First-principles data

[DFT-r2SCAN] NaInSn3Ge2 (C2): density ρ = 5.13 g/cc, formation energy with respect to competing phases = 69 meV per atom, cohesive energy (E_coh) = 3.06 eV/atom
[DFT-PBEsol] LaScO3 (R-3c): density ρ = 5.889 g/cc, average distance from each atom to its closest neighbor = 2.134 Å, cell length a = 5.740 Å, c lattice constant = 13.75 Å, average nearest-neighbor distance at the 6-coordinate Sc site = 2.083 Å [measured: LaScO3 (perovskite, Pnma): density = 5.786 g/cm³ (from unit-cell volume)]
[DFT-r2SCAN] amorphous Fe64B22Si14 (remark: a learned potential made the glass): density ρ = 6.76 g/cc
[DFT-r2SCAN] ZrNi5 (C2/m): density ρ = 8.819 g/cc, average distance from each atom to its closest neighbor = 2.465 Å, cell length a = 8.077 Å, b lattice parameter = 3.659 Å, c lattice constant = 5.161 Å, angle between the a and c axes of the conventional cell = 108.2 °
[r2SCAN+U+rVV10] CoInTeO5 (P1): density ρ = 6.40 g/cc, formation energy with respect to competing phases = 86 meV per atom
[r2SCAN+rVV10] melt-quenched amorphous Si0.61Al0.39O1.18N0.42 (remark: a learned potential made the glass): density ρ = 2.82 g/cc
[r2SCAN+rVV10] FeVTe2 (P3m1): density ρ = 5.81 g/cc, formation energy with respect to competing phases = 205 meV per atom, cohesive energy (E_coh) = 3.92 eV/atom, Fermi-level density of states = 1.01 per eV per atom
[DFT-r2SCAN] Mn2CoSi3 (P21): density ρ = 6.15 g/cc, formation energy with respect to competing phases = 26 meV per atom, cohesive energy (E_coh) = 4.57 eV/atom, Fermi-level density of states = 0.27 per eV per atom
[DFT-r2SCAN] Cs3Au3Bi2 (P21/m): density ρ = 7.01 g/cc, formation energy with respect to competing phases = -25 meV per atom, cohesive energy (E_coh) = 2.58 eV/atom
[DFT-r2SCAN] HfNbC2 (R-3m): density ρ = 10.39 g/cc, formation energy with respect to competing phases = -5 meV per atom, Fermi-level density of states = 0.31 per eV per atom
[DFT-r2SCAN] LuCuHgAs2 (P3m1): density ρ = 8.954 g/cc, average distance from each atom to its closest neighbor = 2.612 Å, cell length a = 4.203 Å, c lattice constant = 7.139 Å, average nearest-neighbor distance at the 4-coordinate Hg site = 2.719 Å
[DFT-r2SCAN] Zr3TiBe2B6 (P6/mmm): density ρ = 5.32 g/cc, formation energy with respect to competing phases = 31 meV per atom, cohesive energy (E_coh) = 6.39 eV/atom, Fermi-level density of states = 0.24 per eV per atom
[r2SCAN+rVV10] amorphous Zr57Ta43 oxide (remark: a learned potential made the glass): density ρ = 6.68 g/cc
[r2SCAN+rVV10] melt-quenched amorphous (SiO2)0.555(ZnO)0.398(B2O3)0.047 (remark: a learned potential made the glass): density ρ = 3.146 g/cc, elastic modulus = 66.374 GPa, average cation coordination number = 3.966, average bond distance = 1.750 Å, formation energy per atom = -2.491 eV/atom
[r2SCAN+rVV10] Be13SnTe14 (P3m1): density ρ = 5.17 g/cc, formation energy with respect to competing phases = 24 meV per atom, cohesive energy (E_coh) = 3.60 eV/atom
[r2SCAN+rVV10] amorphous Si64Mg27Ca9 oxynitride with 23% N (remark: a learned potential made the glass): density ρ = 2.78 g/cc